Formula; Symmetry; Case; Method; Remark; Result
a-Hf0.62Si0.38O1.286N0.476; -; -; r²SCAN+rVV10; a learned potential made the glass; "harmonic phonon specific heat at 500 K 0.393 J g⁻¹ K⁻¹; harmonic phonon specific heat at 600 K 0.411 J g⁻¹ K⁻¹"
BaAl4S7; #31; Ba-site vacancy (VBa), at the defect's most favorable μ limit; r²SCAN with HSE06 band edges; further charges may be stable; "defect formation energy ΔH_D,q (q = +2, E_F = E_V) 0.69 eV; defect formation energy ΔH_D,q (q = 0, E_F = E_V) 2.50 eV; defect formation energy ΔH_D,q (q = -1, E_F = E_V) 2.91 eV; defect formation energy ΔH_D,q (q = -2, E_F = E_V) 4.20 eV"